DFT results

Task: estimate the r²SCAN result for LaMg2Pd2 (I4/mmm).
Answer: bare conduction-electron plasma energy E_p 4.82 eV, smallest principal Drude plasma energy ħω_p 4.75 eV, lowest plasmon energy ħω_pl 9.80 eV, plasmonic FOM (−Re ε/Im ε) at 633 nm 0.93, opaque-surface solar absorptance α_sol 32 % and luminous transmittance of a 10 nm thick film 44 %